Ti8Zn3Pt (C2/m); PBEsol+DMFT; Sommerfeld parameter γ: 26.10 mJ/(mol K²)
PbGa2Ni2 (#164); PBEsol+DMFT; Sommerfeld parameter γ: 3.665 mJ/(mol K²)
AgMgBaSb2 (#119); r2SCAN+rVV10; hull distance: 73 meV per atom; cohesive energy per atom: 3.26 eV/atom; total DOS at the Fermi energy: 0.38 per eV per atom; bare electronic specific heat coefficient γ: 4.45 mJ/(mol K²); theoretical density: 6.01 g/cm^3; formation energy E_f calculated with spin–orbit coupling (SOC): -0.702 eV/atom
Ti2CB (P-3m1); PBEsol+DMFT; Sommerfeld parameter γ: 3.052 mJ/(mol K²)